Simulation summary

AM05 gives LaCo2Ga (R-3m) an E$_{f}$ of -0.30 eV/atom.
r2SCAN gives Rb2O2H2SeCl4 (Cmc21) an elastic stiffness C44 of 10.5 GPa, an elastic stiffness C55 of 6.9 GPa and an elastic stiffness C66 of 11.0 GPa.
r2SCAN predicts that a (0 1 1) slab of orthorhombic hafnium tantalum nitride (Hf$_{3}$TaN$_{2}$) (Cmcm, orthorhombic) has a specific surface energy of 2.26 J/m2.
vdW-DF2 predicts that rhombohedral BrCl$_{2}$Cs (R$\bar{3}$m, rhombohedral) has a lowest Γ-point phonon frequency excluding acoustic modes (imaginary reported as negative) of 65.10 cm^-1.
r2SCAN+U gives Sr3CaCoO6 (R-3c) an incompressibility of 113 GPa.
r2SCAN gives rhombohedral Ga$_{3}$In$_{2}$P$_{4}$Sb (R3m, rhombohedral) (-3% axial strain in the [11$\bar{2}$0] direction) an elastic strain energy of 7.341 meV atom⁻¹ and an axial stress under uniaxial loading (tensile positive) of -3.253 GPa.
HSE06 predicts that a (10$\bar{1}$1) slab of rhombohedral WPd$_{4}$ intermetallic (R$\bar{3}$m, rhombohedral) (4.8 Å thick) has a vacuum work function of 4.74 eV.
PBEsol+DMFT at 600 K gives triclinic AsBiMnO$_{5}$ (P$\bar{1}$, triclinic) a minimum of the magnetic-ion character at the VBM and at the CBM (DMFT, 0 if gapless or if the gap is set by a wide band) of 0.00 %.
r2SCAN gives monoclinic Sc$_{2}$Rh$_{2}$Zn intermetallic (C2/c, monoclinic) a reflectance (λ = 450 nm) of 52 %, a reflectance (λ = 550 nm) of 50 %, a reflectance (λ = 633 nm) of 51 % and a reflectance (λ = 650 nm) of 51 %.
PBEsol predicts that La4Se3SCl4 (Pm) (+1.2% biaxial strain in the (001) plane) has a computed minimum direct energy gap of 1.188 eV.
PBEsol predicts that Hf6FeNi (I4/mmm) has a DOS within ~0.2 eV of E$_{F}$ of 1.014 states/eV per atom, a G$_{H}$ of 55.68 GPa, an E$_{VRH}$ of 146.5 GPa, a C11 of 204.4 GPa, a C12 of 107.5 GPa and a C13 of 97.87 GPa.
PBEsol predicts that rhombohedral rubidium chromium selenide (RbCrSe$_{2}$) (R3m, rhombohedral) has a net spin moment of 0.75 μ_B/atom.
r2SCAN gives Mg2Sc3VS8 (R-3m) an E above hull of 25 meV atom⁻¹, an energy of cohesion of 4.99 eV/atom and a ρ$_{calc}$ of 2.77 g/cm3.
HSE06 predicts that TaNiAl (Imma) has a volume of 13.8 Å³ per atom.
r2SCAN gives the 121Sb Mössbauer spectrum of tetragonal calcium copper antimonide (CaCuSb$_{2}$) (P4/nmm, tetragonal) a mean isomer shift δ with respect to InSb of -0.47 mm/s.
Boltzmann equation in r2SCAN+rVV10 predicts that orthorhombic lanthanum gallium selenide (La$_{3}$GaSe$_{6}$) (Cmc2$_{1}$, orthorhombic) has a wave-like tunneling fraction of the lattice thermal conductivity at room temperature from the Boltzmann transport equation with r2SCAN of 7.67 %, a lattice thermal conductivity anisotropy κ$_{max}$/κ$_{min}$ at room temperature (dispersion-corrected r2SCAN) of 1.26, a minimum over directions of the lattice thermal conductivity (LTC) at room temperature using r²SCAN with a dispersion correction of 1.86 W/mK, a mean phonon Γ/ω (r2SCAN+vdW, 300 K) of 1.3 % and a κ$_{l}$,avg (300 K, phonon BTE, r2SCAN) of 2.14 W/mK.
r2SCAN+rVV10 predicts that orthorhombic sodium yttrium uranium sulfide (NaYUS$_{4}$) (Imma, orthorhombic) has a zz component of the Na electric-field-gradient tensor in its principal axis system of -0.187 ×10²¹ V/m², a (V$_{xx}$ − V$_{yy}$)/V$_{zz}$ at the Na site of 0.12, an unsigned quadrupole coupling constant (QCC) of Na of 0.469 MHz, a max. NQR freq. (Na) of 0.235 MHz, a zz component of the Y electric-field-gradient tensor in its principal axis system of -2.95 ×10²¹ V/m² and a (V$_{xx}$ − V$_{yy}$)/V$_{zz}$ at the Y site of 0.55.
r2SCAN+U gives monoclinic rubidium iron ruthenium oxide (RbFeRu$_{2}$O$_{8}$) (C2/m, monoclinic) an n-type DOS effective mass of 4.4 m0, a conduction-band effective DOS at room temperature of 2.3e+20 cm^-3, a separation between the lowest conduction band and the next one of the same spin of 0.13 eV, an effective hole mass of 1.8 m0, an effective hole mass for density of states calculations of 2.2 m0 and an effective density of states for holes at room temperature of 7.9e+19 cm^-3.
r2SCAN gives tetragonal AsLaPdRhSn (P4/nmm, tetragonal) a reflectance (λ = 450 nm) of 38 %, a reflectance (λ = 550 nm) of 43 %, a reflectance (λ = 633 nm) of 49 % and a reflectance (λ = 650 nm) of 50 %.
HSE06 gives hydrogen at an interstitial site in monoclinic As$_{3}$SbSi$_{2}$Zn$_{2}$ (C2, monoclinic) a (+/-) transition level above the valence band of 0.67 eV and a (+/-) transition level below the conduction band of 0.71 eV.
r2SCAN gives bct erbium rhodium boride an electron occupation of the 5d subshell per erbium atom of 2.0, an occupied Er 5d band center relative to the Fermi level of -3.78 eV, an electron occupation of the 4d subshell per rhodium atom of 8.1, an occupied Rh 4d band center relative to the Fermi level of -3.74 eV, an electron occupation of the 2p subshell per boron atom of 2.4 and an occupied B 2p band center relative to the Fermi level of -4.99 eV.
LAK predicts that P substituting for N (next to 2 Ga and 2 In) in InGa4N5 (Imm2) (1 in 15) (remark: doubtful: it includes the strain energy of another functional's geometry) has a substitution energy E$_{sub}$ of 1.93 eV.
r2SCAN+rVV10 predicts that BaMg$_{2}$As$_{2}$(10$\bar{1}$1) (P$\bar{3}$m1) on top of SrBi$_{2}$O$_{4}$(100) (C2/m) has an ideal work of separation of 0.477 J/m2, a shortest nearest-neighbour distance across the interface of 2.12 angstrom and an interface dipole Δ of 0.782 eV.
r2SCAN gives monoclinic Sc$_{2}$Ni$_{3}$Al$_{9}$ intermetallic (C2/c, monoclinic) an elastic stiffness C11 of 243 GPa, an elastic stiffness C12 of 73.6 GPa, an elastic stiffness C13 of 57.3 GPa, an elastic stiffness C22 of 246 GPa, an elastic stiffness C23 of 53.3 GPa and an elastic stiffness C33 of 225 GPa.